First-principles data

tetragonal CrNb5O6 [P4/mmm], j: 0.45, double counting: following, bands: pbesol, kelvin: 600 | PBEsol+DMFT at 600 K with J = 0.45 eV, paramagnetic | paramagnet's gap by DMFT 0.0 eV | mass enhancement by DMFT 2.12 | electronic heat capacity coefficient γ by DMFT, per formula unit 40.8 mJ/(mol K²) | paramagnet's largest lasting local moment along one axis by DMFT 1.41 μB | largest instantaneous local moment along one axis by DMFT 2.08 μB
tetragonal CoRh2Pt [I-4m2], on the lattice of RuRh2Pt | DFT (LDA) | density of states within about 0.2 eV of the Fermi level 1.510 states/eV per atom | mean Fermi velocity 3.020 10⁵ m/s | spin polarisation near the Fermi level -9.14 % | largest spin moment on one atom 1.671 μB
tetragonal Ba3Bi2O6 [I4/mmm] | DFT (r2SCAN) | bulk modulus 78 GPa
orthorhombic BaSrMnTe3 [Pnma] | hybrid DFT (HSE06) | calculated least direct gap 2.11 eV | calculated band gap with spin-orbit coupling 1.97 eV
hexagonal SrLiSb [P6_3/mmc] | optPBE-vdW | elastic constant C13 18.74 GPa | elastic constant C33 48.09 GPa | elastic constant C44 29.04 GPa | Poisson's ratio (Hill average) 0.177 | longitudinal speed of sound in a polycrystal 4.109 km/s | transverse speed of sound in a polycrystal 2.573 km/s
scheelite-type scandium orthovanadate [I4_1/a], (001)-oriented surface, top layer 2 O, then ScV | DFT (r2SCAN) | outer atoms move out from slab middle (O) 0.01 Å
monoclinic Tl2AgUBr8 [P2/m] | hybrid DFT (HSE06) | calculated band gap 1.72 eV
trigonal InAlAs2 [P3m1], -3% biaxial strain in the (11-20) plane | PET-OMAD-S (machine-learned potential) | energy relative to the unstrained cell 15.45 meV/atom | mean in-plane stress, positive in tension -3.170 GPa
monoclinic Bi2InS4I [C2/m] | DD-PBE0 | calculated widest gap near the Fermi level 2.042 eV | calculated gap between filled and empty levels 2.042 eV
tetragonal BaSr3S4 [P4/mmm], at 300 K | r²SCAN+rVV10 | lattice thermal conductivity 6.7 W/(m K) | isotopically pure lattice thermal conductivity 6.8 W/(m K) | lattice thermal conductivity in 100 nm grains 3.8 W/(m K) | lattice thermal diffusivity 4.9 mm²/s | isochoric heat capacity 1.37 MJ/(m³ K) | heat capacity weighted anharmonic linewidth percent of frequency 1.7
trigonal MoSeS (molybdenum sulfoselenide) [P-3m1], at 600 K | r²SCAN+rVV10 | median speed (heat carriers along the best direction) 2.9 km/s | median lifetime (heat carriers along the best direction) 14 ps
orthorhombic Ba2Ag2In [Immm] | DFT (r2SCAN) | formation energy -0.38 eV/atom
orthorhombic Hf6MnPt2 [Amm2] | DFT (r2SCAN) | field gradient Vzz (Mn) 3.78 ×10²¹ V/m² | field gradient's asymmetry (Mn) 0.67 | quadrupole coupling size (Mn) 30.2 MHz | highest NQR line (Mn) 8.43 MHz
Y2SnTe [R-3m] | hybrid DFT (HSE06) | calculated band gap 0.00 eV
Ir(001) deposited on YTaO4(010) | r²SCAN+rVV10 (remark: this method failed a lab check: a work of adhesion's change between two substrates) | work of separation 1.16 J/m² | work of adhesion (at most twice the metal's surface energy) 1.16 J/m² | contact angle 132 degrees
Ca5As4 [Cmce], electrons | r²SCAN + spin-orbit coupling (remark: The undoped crystal's own electrons and holes change the coefficient by 10 μV/K or more up to 10¹⁹ per cm³ at 600 K and up to 10²⁰ at 900 K, and the second set's often at heavier doping and lower temperature too. Those values hang on the gap, and on giving electrons and holes the same relaxation time. r2SCAN usually makes a gap too narrow. HSE06 gives these bands a gap of 0.80 eV) | Seebeck coefficient at 300 K (doping 1e+18 per cm³) -708 μV/K | Seebeck coefficient at 300 K (doping 1e+19 per cm³) -510 μV/K | Seebeck coefficient at 300 K (doping 1e+20 per cm³) -314 μV/K | Seebeck coefficient at 300 K (doping 1e+21 per cm³) -122 μV/K